| Formula | Symmetry | Functional | Remark | Result |
|---|---|---|---|---|
| Mg2Ag | I4/mmm | DFT-r2SCAN | - | unit cell volume (Z = 2) 116.0 Å³ |
| delafossite-type CuTaN2 | - | DFT-PBE | - | unit cell volume (hexagonal axes) 151.4 Å³; number of atoms in the cell 12; volume per atom 12.62 Å³ |
| Sr4MnAs4 | P42/nmc | r2SCAN+rVV10 | - | unit cell volume 520.6 Å³; number of formula units Z 2 |
| B2 LaMg | Pm-3m | DFT-PBE | - | unit cell volume 62.17 Å³; number of atoms in the cell 2 |
| RbCu2I3 | Cmcm | rev-vdW-DF2 | - | unit cell volume (24 atoms) 810.0 Å³; volume per atom 33.75 Å³ |
| CuCdSn4O6 | Pm | DFT-r2SCAN | - | unit cell volume (12 atoms) 214.2 Å³ |
| FeScInS4 | Imma | MACE-MPA-0 (machine-learned potential) | - | unit cell volume 595.9 Å³; number of formula units Z 4 |
| Ni2As2S3Se3 | R3 | optB88-vdW | doubtful: the cell's symmetry or starting geometry may have kept it from a lower structure | unit cell volume (hexagonal axes) 613.8 Å³; number of atoms in the cell 30 |
| BaVO2 | R-3m | DFT-r2SCAN | not the ground state | unit cell volume (hexagonal axes, 12 atoms) 170.1 Å³ |
| Ge5Sn | I-4m2 | MACE-MPA-0 (machine-learned potential) | - | unit cell volume (Z = 2) 301.9 Å³ |
| Ag2CdGeSe3Te | Cm | PET-OMat-S (machine-learned potential) | - | unit cell volume (16 atoms) 459.5 Å³ |
| Ti2CoCuSn2 | P3m1 | DFT-PBEsol | - | unit cell volume (6 atoms) 98.48 Å³; volume per atom 16.41 Å³ |
| Zr2SSe3 | P-3m1 | rVV10 | - | unit cell volume (12 atoms) 304.4 Å³; volume per atom 25.36 Å³ |
| Rb2LiNF6 | Fm-3m | DFT-r2SCAN | - | unit cell volume (Z = 4) 517.4 Å³ |
| CaAuIn2 | Cmcm | DFT-r2SCAN | - | unit cell volume 378.2 Å³; number of formula units Z 4 |
| CrZn4Ir4 | Cm | DFT-PBEsol | - | unit cell volume 242.6 Å³; number of formula units Z 2 |
| TaRuB | Pmma | r2SCAN+rVV10 | - | unit cell volume 216.2 Å³; number of atoms in the cell 18 |
| Cs3Mo2N5 | I41 | DFT-r2SCAN | - | unit cell volume (80 atoms) 1838 Å³ |
| Ba8AuAs5 | I-4 | r2SCAN+rVV10 | - | unit cell volume 977.5 Å³; number of formula units Z 2; volume per atom 34.91 Å³ |
| Ca2NiPtO6 | P-3m1 | CHGNet 0.3.0+D3(BJ) (machine-learned potential) | - | unit cell volume (10 atoms) 119.3 Å³ |
| SnZn3Hf4O12 | Im-3 | SevenNet-l3i5 (machine-learned potential) | - | unit cell volume 486.7 Å³; number of formula units Z 2 |
| Ca3CrO4F | I4/mcm | PBE+U | - | unit cell volume (36 atoms) 469.8 Å³ |
| Hf2GeSiO8 | I-4m2 | DFT-PBE | - | unit cell volume 274.0 Å³; number of formula units Z 2 |
| Sr5Se4Te | I4/m | PET-OMAD-S+D3(BJ) (machine-learned potential) | - | unit cell volume (20 atoms) 593.7 Å³ |